At the PBEsol+DMFT level, Mo2TiCrN4 in Imma (lattice parameters set to Hf2TiCrN4 values) shows a largest paramagnetic-state d-shell local moment at long times of 2.841 Bohr magnetons and a largest instantaneous d-shell moment m_inst of 3.084 Bohr magnetons.
According to r2SCAN with spin–orbit coupling, electrons in half-Heusler TiPtSn in F-43m (remark: The undoped crystal's own electrons and holes change the coefficient by 10 μV/K or more up to 10¹⁸ per cm³ at 600 K and up to 10¹⁹ at 900 K, and the second set's often at heavier doping and lower temperature too. Those values hang on the gap, and on giving electrons and holes the same relaxation time) has a 300 K Seebeck coefficient when doped to 1e+18 carriers per cubic centimeter of -616 uV/K, a 300 K Seebeck coefficient when doped to 1e+19 carriers per cubic centimeter of -420 uV/K, a 300 K Seebeck coefficient when doped to 1e+20 carriers per cubic centimeter of -242 uV/K and a 300 K Seebeck coefficient when doped to 1e+21 carriers per cubic centimeter of -108 uV/K.
According to r2SCAN with HSE06 band edges, a vacancy on the nitrogen sublattice (V_N) in Mg3BN3 in P4/mmm (Wyckoff position 1c at (0.5, 0.5, 0), growth conditions giving the defect its lowest formation energy) (remark: further charges may be stable) has an E_form (E_F at midgap) of -0.15 eV.
According to r²SCAN, Ag3RuO4 in P4122 has an average electron effective mass of 1.80 m_0.
According to r2SCAN with HSE06's shift, a-Ag12Te88 (remark: a learned potential made the glass) has a refractive index at 1550 nm of 5.402.
At the r²SCAN level, Zr6AgIn in Pm-3 shows a stiffness matrix element C11 of 202 GPa, a stiffness matrix element C12 of 54.4 GPa and a stiffness matrix element C44 of 43.3 GPa.
At the r2SCAN+rVV10 level, trigonal Ta2C(0001) deposited on bcc Nb(111) shows a work of interfacial separation of 4.22 J/m^2, a shortest film–substrate distance of 2.66 Å and a contact potential of 1.14 eV.
At the r2SCAN+rVV10 level, a-In0.73W0.17Al0.1O1.755 (remark: a learned potential made the glass) shows a Cahill-Pohl minimum thermal conductivity at 300 K of 0.84 W/m-K, a Cahill-Pohl lower limit to the thermal conductivity at high T of 0.92 W/m-K, a longitudinal sound velocity of 4.56 km/s and a transverse acoustic velocity of 2.34 km/s.
According to r²SCAN, Mo3Cr5 in Cmmm has a CIE L* of 81, a CIE a* of 0.00, a yellowness (b*) of -1 and a chroma in the CIE L*a*b* colour space of 1.
At the r2SCAN+U level, GaCr2VO6 in R3 shows a magnetic moment per atom of 0.00 μB/atom.
According to r2SCAN+rVV10, RbCdPuBr6 in P-31c has an absolute local spin moment on Pu including SOC of 4.64 Bohr magnetons and a total spin magnetization with SOC of 4.86 μB per formula unit.
At the r²SCAN level, ZnWO4 in I41/a shows an average electron effective mass of 0.93 m_0.